Computed values

Within r²SCAN+rVV10 with HSE06 band edges, a substitutional aluminum impurity at the beryllium site (AlBe) in BeCdTe₂ (space group I-42d, No. 122) (in the growth that favours it most) is found to have a formation energy at the VBM for charge state +1 of -0.94 eV and a formation energy at the VBM for charge state -1 of 3.56 eV.